Computed values

Mg₂NiRh₅B₂ in P4/mbm, #127 by r2SCAN meta-GGA → volume of the conventional unit cell 249.0 Å³, number of atoms in the cell 20, volume per atom 12.45 Å³
Si₂Te in Cmcm, #63 by r²SCANh → cell volume (12 atoms) 319.6 Å³
CaFeSi₂ in Cmcm, #63 by PET-OMat-S (machine-learned potential) → cell volume V 274.2 Å³, number of atoms in the cell 16
HfTaV₄ in F4̄3m, #216 by r²SCAN+D3(BJ)-ATM → unit cell volume (Z = 4) 367.9 Å³
CsAg4Se3 in P4/mmm by DFT-LDA → volume of the unit cell (Z = 1) 186.6 Å³
Pd₃PtNiSi₅ in P4mm, #99 by DFT (PBE) → unit cell volume (10 atoms) 138.5 Å³
Pd₇Cu in I4/mmm, #139 by DFT (PBEsol) → unit cell volume 226.9 Å³, number of atoms in the cell 16
FeCoNi₂Pt₄ in I4/mmm, #139 by EAM (force field) → cell volume V (16 atoms) 203.6 Å³, volume per atom 12.72 Å³
ScTaRuIn in P4mm, #99 by SCAN → cell volume (4 atoms) 73.45 Å³
RbAuI₄ in P2₁/c, #14 by optB86b-vdW → volume of the unit cell (Z = 2) 482.3 Å³, volume per atom 40.19 Å³
Sr6TaO8 in Fm-3m by DFT (PBEsol) → unit cell volume (60 atoms) 1030 Å³, volume per atom 17.17 Å³
Li3Pd4Te in I4/mmm by r²SCAN+rVV10 → volume of the unit cell 231.0 Å³, number of formula units Z 2, volume per atom 14.44 Å³
Ba₂TiMnO₆ in Fm3̄m, #225 by PBEsol+U (remark: not the ground state) → unit-cell volume (40 atoms) 492.3 Å³
SiP2O7 in Pa-3 by revTPSS → unit cell volume (Z = 4) 458.4 Å³
MgCd₃Nb₄Bi₄ in Amm2, #38 by r²SCAN-L → volume of the unit cell (24 atoms) 559.7 Å³
Cs2TlIrCl6 in Fm-3m by r²SCAN+rVV10 → conventional cell volume (Z = 4) 1192 Å³, volume per atom 29.79 Å³
HCl in I4mm, #107 by DFT-LDA → cell volume 63.47 Å³, number of atoms in the cell 4
Zn₂Hg₂SSeTe₂ in Fmm2, #42 by PET-OMAD-S (machine-learned potential) → unit cell volume (32 atoms) 872.7 Å³
In₅As₄Sb in I4̄m2, #119 by MACE-MPA-0 (machine-learned potential) → cell volume 619.6 Å³, number of atoms in the cell 20
Mg₂Sn₂PAs₃ in Amm2, #38 by MACE-MPA-0 (machine-learned potential) → cell volume 886.9 Å³, number of atoms in the cell 32
TiTaN in Cmmm, #65 by DFT (PBE) → cell volume V (12 atoms) 156.1 Å³
Cd₂AsBr in R3m, #160 by DFT-LDA → volume of the unit cell (hexagonal axes, Z = 3) 348.7 Å³
Ga4Te2SeS in Cm by MACE-MPA-0+D3(BJ) (machine-learned potential) → cell volume V 422.5 Å³, number of atoms in the cell 16
2H-WSe₂ by DFT-LDA → volume of the unit cell 118.5 Å³, number of formula units Z 2, volume per atom 19.74 Å³